{"formula": "Fe1 Mg5 Rh6", "sg": "Immm, No. 71", "xc": "r2SCAN meta-GGA", "bulk elastic modulus [GPa]": 138}
{"formula": "Dy3Pd2Ga9", "sg": "Immm", "xc": "r2SCAN meta-GGA", "bulk elastic modulus [GPa]": 98}
{"formula": "Al1 Bi1 In1 P1", "sg": "P3m1, No. 156", "case": "fixed InAlPSb cell", "xc": "DFT (PBEsol)", "bulk elastic modulus [GPa]": 64}
{"formula": "NaCN₂H", "sg": "Pbcm, No. 57", "xc": "r2SCAN meta-GGA", "bulk elastic modulus [GPa]": 31}